compound	symmetry	theory	result
monoclinic AlB3N2P2	Cm	PBE+D3(BJ)	unit-cell volume 189.6 Å³; number of atoms in the cell 16
triclinic K2NiC25NPF10	P1	r2SCAN+rVV10	unit-cell volume (Z = 1) 510.8 Å³
Al2PAs	Cm	PBE	unit-cell volume (24 atoms) 531.8 Å³; volume per atom 22.16 Å³
Ti2AuCuSi4	P-4m2	MACE-MPA-0 (machine-learned potential)	unit-cell volume 116.1 Å³; number of atoms in the cell 8